First-principles data

formula	method	band offset VBM(ThS$_2$) − VBM(BaTiO$_3$) [eV]	band offset CBM(ThS$_2$) − CBM(BaTiO$_3$) [eV]
ThS$_2$(100) [Pnma] on top of BaTiO$_3$(100) [P4mm], lattice match 2	r2SCAN+rVV10 with HSE06 band edges	2.18	0.539